DFT results

With r2SCAN+rVV10, we obtain for monoclinic Ag2ZnSnSeS3 (Cm) a unit cell volume of 372.8 Å³ and a number of formula units Z of 2.
Calculations on rhombohedral Sc4Au3Al (R-3m) with r2SCAN+rVV10 yield a unit cell volume (hexagonal axes) of 461.5 Å³, a number of formula units Z of 3 and a volume per atom of 19.23 Å³.
Calculations on tetragonal BaCaBe4N4 (P4/mcc) with r2SCAN+rVV10 yield a unit cell volume of 240.8 Å³, a number of atoms in the cell of 20 and a volume per atom of 12.04 Å³.
With rev-vdW-DF2, we obtain for trigonal Ge2Te3 (P-31m) a unit cell volume of 295.0 Å³ and a number of atoms in the cell of 10.
Calculations on rhombohedral GdGa2Al (R-3m) with PBE+U yield a unit cell volume (hexagonal axes, 36 atoms) of 715.7 Å³.
Calculations on cubic iron(III) fluoride (Pm-3m) with r2SCAN+U yield a unit cell volume of 57.28 Å³ and a number of formula units Z of 1.
Calculations on HfZr2S6 (P-31m) with PET-OMAD-S+D3(BJ) (machine-learned potential) yield a unit cell volume of 183.3 Å³, a number of formula units Z of 1 and a volume per atom of 20.37 Å³.
Calculations on tetragonal NaAlSi (P4/nmm) with SevenNet-0 (machine-learned potential) yield a unit cell volume (Z = 2) of 127.5 Å³.
With LDA, we obtain for Pd2HgCoO4 (C2/m) a unit cell volume (16 atoms) of 196.7 Å³.
With MACE-MPA-0 (machine-learned potential), we obtain for NaCu4S2O2 (P3m1) a unit cell volume of 129.6 Å³ and a number of atoms in the cell of 9.
Calculations on rhombohedral ordered InP0.75As0.25 (R-3m) with r2SCAN yield a unit cell volume (hexagonal axes, 24 atoms) of 511.4 Å³.
Calculations on hexagonal potassium hexafluoromanganate(IV) with r2SCAN+U yield a unit cell volume (18 atoms) of 257.9 Å³.
With PBEsol, we obtain for hexagonal rubidium cadmium bromide (RbCdBr3) (P6_3mc) a unit cell volume (10 atoms) of 326.8 Å³.
With SevenNet-l3i5 (machine-learned potential), we obtain for rhombohedral MgZn3HfO6 (R3m) a unit cell volume (hexagonal axes) of 404.9 Å³ and a number of atoms in the cell of 33.
With r2SCAN+U, we obtain for orthorhombic NaCoSbO4 (Imma) a unit cell volume (28 atoms) of 338.5 Å³.
Calculations on monoclinic Sr2AgAuPSb (Cm) with PET-OMAD-S (machine-learned potential) yield a unit cell volume of 601.9 Å³ and a number of atoms in the cell of 24.